Calculated properties

Compound & Space group & Method & Remark & Result \\
\hline
trigonal BaPtGeO6 & P312 & DFT-r2SCAN & - & mean combined spin moment of each Pt atom and the polarization it induces 2 Bohr magnetons \\
tetragonal EuNi2As2 & I4/mmm & r²SCAN+U & - & mean combined spin moment of each Eu atom and the polarization it induces 7.02 Bohr magnetons \\
orthorhombic AgRuO3 & Pmmm & DFT-r2SCAN & The state that began with all its spins parallel has lost its moments, and lies 55 meV per spin above this order in r2SCAN, which is far less than parallel spins do in the model. So its spins don't follow the model, and none of these values can be relied on & mean combined spin moment of each Ru atom and the polarization it induces 1.4 Bohr magnetons \\
Sr3CrSbO7 & I4mm & DFT-r2SCAN & - & mean combined spin moment of each Cr atom and the polarization it induces 2.93 Bohr magnetons \\